DFT results

At the PET-OMat-S (machine-learned potential) level, CsLi2Sb in Pmmn shows a wavenumber of the lowest-lying optical phonon at the Brillouin zone centre (negative if imaginary) of 27.50 cm-1.
At the GGA-PBEsol level, TiRhCu in C2/c, #15 shows a wavenumber of the lowest-lying optical phonon at the Brillouin zone centre (negative if imaginary) of 67.21 cm-1.
According to r2SCAN meta-GGA, CsRbScInO4 in P2/m has a wavenumber of the lowest-lying optical phonon at the Brillouin zone centre (negative if imaginary) of 59.78 cm-1, an average ε_∞ of 3.958 and a polarization-averaged long-wavelength refractive index of 1.990.
According to HSE06 hybrid DFT, Pt2AuZn3 in P4/mmm, #123 has a wavenumber of the lowest-lying optical phonon at the Brillouin zone centre (negative if imaginary) of 43.30 cm-1.
According to GGA-PBEsol, Re3N in P-6m2, #187 has a wavenumber of the lowest-lying optical phonon at the Brillouin zone centre (negative if imaginary) of 125.7 cm-1.
At the HSE06 hybrid DFT level, Pt2AgAu in P2/m, #10 shows a wavenumber of the lowest-lying optical phonon at the Brillouin zone centre (negative if imaginary) of 65.15 cm-1.
According to PET-OMAD-S+D3(BJ) (machine-learned potential), AgHg2GaTe4 in I-42m, #121 ((001) plane strained biaxially by -2.4%) has a wavenumber of the lowest-lying optical phonon at the Brillouin zone centre (negative if imaginary) of 10.88 cm-1.
At the GGA-PBEsol level, TaMoGe2Si2 in Amm2 shows a wavenumber of the lowest-lying optical phonon at the Brillouin zone centre (negative if imaginary) of 129.4 cm-1, an electron-phonon coupling constant λ of 0.230 and an electronic mean free path at room temperature of 11.91 nm.